Calculated properties

Q: What does r2SCAN give for hexagonal Al3Sr2Ge in P-6m2, no. 187?
A: The nearest neighbours (Al–Al) is 2.54 Å, the nearest neighbours (Al–Ge) is 2.54 Å and the nearest neighbours (Sr–Al) is 3.48 Å.

Q: What does r2SCAN give for triclinic Pb3SnBa2O6 in P1, no. 1?
A: The mean distance from Pb to its 3 nearest neighbours is 2.223 Å.